CaV(PO$_{4}$)$_{2}$ (C2/m, #12) was studied in r2SCAN+U, where its energy of formation equals -2.77 eV per atom.
Ba3GaN3 (P63/m) was studied in r²SCAN, where its strongest infrared line equals 361 cm-1, its strongest infrared line's intensity equals 2879 km/mol, its total infrared intensity equals 6591 km/mol and its highest polar longitudinal frequency equals 583 cm-1.
K2SrCeTe4 (P2/m) was studied in r2SCAN+rVV10, where its distance to the next valence band equals 0.00 eV.
Within r2SCAN with HSE06 band edges, interstitial Ca in CaZn3O4 (Cm) (in the growth that favours it most) (remark: further charges may be stable) is found to have a formation energy with Fermi level at valence band top (charge +2) of -2.74 eV and a formation energy with Fermi level at valence band top (charge 0) of 3.09 eV.
Within r²SCAN, La3SbO3 (C2/m) (at 300 K) is found to have a lattice thermal conductivity within one 100 nm grain (a) of 1.4 W/(m K), a lattice thermal conductivity within one 100 nm grain (b) of 2.8 W/(m K) and a lattice thermal conductivity within one 100 nm grain (c) of 1.3 W/(m K).
Within r2SCAN+rVV10, C$_{3}$H$_{9}$Cl$_{2}$N$_{5}$ (P$\bar{1}$, #2) is found to have an electrons per atom (filled shells, C 2p) of 2.4, a band centre from the valence band top (filled shells, C 2p) of -5.53 eV, an electrons per atom (filled shells, H 1s) of 0.5, a band centre from the valence band top (filled shells, H 1s) of -7.75 eV, an electrons per atom (filled shells, N 2p) of 3.7 and a band centre from the valence band top (filled shells, N 2p) of -6.47 eV.
tetragonal Ti$_{5}$Si$_{4}$(001)/tetragonal BaHI(001) was studied in r2SCAN+rVV10 with HSE06 band edges (remark: this method failed a lab check: a barrier's change between two metals on one substrate), where its electron barrier equals 1.31 eV and its hole barrier equals 2.18 eV.
Within r²SCAN, defect stannite zinc gallium sulfide is found to have a bulk over shear modulus of 1.66, a longitudinal sound speed of 5.03 km/s, a transverse sound speed of 2.90 km/s, a mean sound speed of 3.22 km/s, a Debye temperature of 349 K and a minimum lattice thermal conductivity of 0.80 W/(m K).
Within r2SCAN+U, Mg$_{2}$CrNb$_{2}$O$_{8}$ (P2$_{1}$/c, #14) is found to have a volume of 11.2 Å³ per atom.
HfCrSi (P4/nmm, #129) was studied in r²SCAN, where its mean Bader basin volume (Hf) equals 14.9 Å³, its mean Bader basin volume (Cr) equals 12.4 Å³ and its mean Bader basin volume (Si) equals 20.8 Å³.
Within r2SCAN+SOC, a neutral native Ti interstitial in Ti$_{5}$Te$_{8}$ (C2/m, #12) (26-atom supercell) is found to have a density of states within about 0.4 eV of the Fermi level of 0.888 states/eV per atom.
Sn$_{2}$(SO$_{4}$)$_{3}$ (R$\bar{3}$, #148) was studied in r2SCAN+rVV10, where its energy of formation equals -1.50 eV per atom.